First-principles data

hybrid DFT (HSE06) predicts that a substitutional Ho impurity at the Ag site in AgK2As3Se6 [P21/c] (remark: further charges may be stable; 4f levels left out) has an ε(+2/0) − Ev of 0.74 eV and an Ec − ε(+2/0) of 1.40 eV. r2SCAN with HSE06 band edges predicts that interstitial H in RuAsSe [P21] has an ε(+1/0) − Ev of 1.64 eV and an Ec − ε(+1/0) of 0.05 eV.